{"compound": "CdAu₂GeS₂Se₂", "space_group": "C2, no. 5", "method": "r²SCAN", "volume of the unit cell (Z = 2) [Å³]": 408.5}
{"compound": "strontium osmium oxide SrOs₂O₆", "space_group": "P3̄1m, no. 162", "method": "HISS", "volume of the unit cell (9 atoms) [Å³]": 123.3, "volume per atom [Å³]": 13.70}
{"compound": "alpha-PbO2-type SnO₂", "method": "r²SCAN", "volume of the unit cell (12 atoms) [Å³]": 143.1}
{"compound": "Pb4ZnS4Te", "space_group": "Imm2", "method": "r²SCAN", "volume of the unit cell [Å³]": 668.4, "number of formula units Z": 2}